Simulation summary

triclinic Lu2ScAgO6 in No. 2 by SevenNet-0 (machine-learned potential) -> unit cell volume 125.4 Å³, number of atoms in the cell 10, volume per atom 12.54 Å³
orthorhombic Hg3ZnS4 in No. 38 by DFT-r2SCAN -> unit cell volume 389.7 Å³, number of formula units Z 2
monoclinic CuAs7PS7Cl in No. 14 by r²SCAN+rVV10 -> unit cell volume (68 atoms) 1711 Å³
Fe4Si in I4/m by DFT-r2SCAN -> unit cell volume 116.1 Å³, number of formula units Z 2
trigonal SrPtTeO6 in No. 149 by MACE-MPA-0 (machine-learned potential) -> unit cell volume (9 atoms) 133.5 Å³, volume per atom 14.83 Å³
15R-zinc sulfide by DFT-r2SCAN -> unit cell volume (hexagonal axes) 586.5 Å³, number of atoms in the cell 30
hexagonal Ag3B in No. 182 by DFT-PBEsol -> unit cell volume 119.4 Å³, number of atoms in the cell 8
Ga4AlSb5 in I-4m2 by DFT-PBEsol -> unit cell volume 573.3 Å³, number of formula units Z 2
ZrTi2Ni4Si4 in Immm by PET-OMat-S (machine-learned potential) -> unit cell volume 294.5 Å³, number of formula units Z 2
rhombohedral Hf2PtNiGe2 in No. 160 by CAM-B3LYP -> unit cell volume (hexagonal axes, 18 atoms) 323.3 Å³
tetragonal NbW3 in No. 123 by DFT-PBEsol -> unit cell volume (4 atoms) 64.10 Å³, volume per atom 16.02 Å³
ZrSn3S7Se in P3m1 by HSE06+D3(BJ) -> unit cell volume (12 atoms) 264.0 Å³
RuSe2 in Pnnm by DFT (LDA) -> unit cell volume (Z = 2) 105.5 Å³, volume per atom 17.59 Å³
OsO2 in P42/mnm by MACE-MPA-0 (a learned potential that was trained on PBE), at its own relaxed structure and not DFT's -> unit cell volume (Z = 2) 65.22 Å³, volume per atom 10.87 Å³
Sn4S3Se in C2/m by DFT-PBEsol -> unit cell volume (16 atoms) 388.5 Å³, volume per atom 24.28 Å³
Ca2SF2 in P-3m1 by PET-MAD-S 1.6 (machine-learned potential) -> unit cell volume 86.71 Å³, number of atoms in the cell 5
orthorhombic LaWN3 (lanthanum tungsten nitride) in No. 20 by DFT-r2SCAN -> unit cell volume (20 atoms) 426.6 Å³
MoSiC2 in P63mc by SevenNet-l3i5 (machine-learned potential) -> unit cell volume (8 atoms) 92.30 Å³
orthorhombic Rb2PdO2 in No. 71 by DFT-r2SCAN -> unit cell volume (Z = 2) 178.9 Å³
Y3CuSiS7 in P63 by HSE06+D3 -> unit cell volume (24 atoms) 456.7 Å³
normal spinel iron orthotitanate by PET-OMat-S (machine-learned potential) -> unit cell volume (Z = 8) 643.0 Å³
orthorhombic ordered BiSe0.2S0.8 in No. 71 by DFT-HSE06 -> unit cell volume 506.3 Å³, number of atoms in the cell 20
monoclinic Ba8IrAg2Au in No. 10 by DFT-r2SCAN -> unit cell volume 580.3 Å³, number of formula units Z 1
orthorhombic Al4ZrSiO10 in No. 38 by DFT-r2SCAN -> unit cell volume 325.3 Å³, number of atoms in the cell 32